Simulation summary

[r²SCAN] Sr2GaNbO6 in I4/m: density = 5.88 g cm⁻³, energy relative to competing phases = -28 meV per atom, cohesive energy Ec = 5.97 eV atom⁻¹
[r2SCAN+U] Mn2CrBrCl5 in Pmn21: computed lowest direct bandgap = 1.40 eV
[GFN1-xTB (tight binding)] SnGeSi4 in I-4m2: wavenumber of the lowest-lying optical phonon at the Brillouin zone centre (negative if imaginary) = 56.05 cm⁻¹
[r²SCAN] TaTi2C2N in P-3m1 (remark: without LO-TO splitting): highest Γ-point phonon frequency = 661 cm⁻¹
[r²SCAN] Zr3Ti2Rh3 in P6_3/mcm: E_f = -0.7 eV atom⁻¹
[r²SCAN] HfRhCoAl in P4mm: E_f = -0.7 eV atom⁻¹
[r²SCAN] β-sodium lithium sulfate in P31c: computed band gap Eg = 6.5 eV
[GGA-PBE] TiBH in R-3m: magnetic moment = 0.0 Bohr magnetons per atom
[r²SCAN] Sr3Al4Ge4 in Immm: E_f = -0.4 eV atom⁻¹
[the study of a defect (r2SCAN, against HSE06's band edges)] TlAs2O6 in P-31m, H_i center: energy of formation of the defect with the Fermi energy at the gap centre, in the growth limit that favours it = -0.07 eV
[r2SCAN, of the electrons alone, at long wavelengths] SrAs in P-62m: birefringence Δn = 0.711, refractive index n = 2.712
[r²SCAN] MnTiF6 (manganese fluorotitanate) in Fm-3m: E_f = -3.4 eV atom⁻¹
[rVV10] Pt2Mo2SeTe7 in Pm: volume = 27 Å^3/atom
[MACE-MPA-0+D3(BJ) (machine-learned potential)] W2Mo2S3Se5 in P3m1, -3% biaxial strain in the (0001) plane: ΔE vs. the undeformed cell = 30.24 meV per atom, average in-plane stress (σxx + σyy)/2 (tensile > 0) = -8.691 GPa
[r²SCAN] MgCu2Be3 in R3m: density = 4.63 g cm⁻³, energy relative to competing phases = 49 meV per atom, cohesive energy Ec = 3.57 eV atom⁻¹, DOS at the Fermi level = 0.17 per eV per atom
[r2SCAN+rVV10] Cs2SrMn4As4 in I4/mmm: magnetic moment = 0.0 Bohr magnetons per atom